- SiAsTe3 [R-3], for T = 300 K: r2SCAN+rVV10 frequency below which heat is carried (50%) 25 cm-1, frequency below which heat is carried (90%) 60 cm-1
- LiMgAlH6 [P321], for T = 300 K: DFT (r2SCAN) frequency below which heat is carried (50%) 92 cm-1, frequency below which heat is carried (90%) 163 cm-1
- LaNiO2 [P4/mmm], for T = 300 K: r2SCAN+U frequency below which heat is carried (50%) 92 cm-1, frequency below which heat is carried (90%) 354 cm-1
- filled skutterudite ThRu4P12, for T = 600 K: DFT (r2SCAN) frequency below which heat is carried (50%) 131 cm-1, frequency below which heat is carried (90%) 250 cm-1
- Ca2BiAlO6 [P2_1/c], for T = 300 K: DFT (r2SCAN) frequency below which heat is carried (50%) 64 cm-1, frequency below which heat is carried (90%) 216 cm-1
- In2CrVO6 [R3], for T = 600 K: r2SCAN+U frequency below which heat is carried (50%) 67 cm-1, frequency below which heat is carried (90%) 211 cm-1
- ordered Mg0.25Cd0.75Te [I-42m], for T = 300 K: r2SCAN+rVV10 frequency below which heat is carried (50%) 22 cm-1, frequency below which heat is carried (90%) 52 cm-1
- CoCrWO6 [P42nm], at 300 K: r2SCAN+U frequency below which heat is carried (50%) 73 cm-1, frequency below which heat is carried (90%) 220 cm-1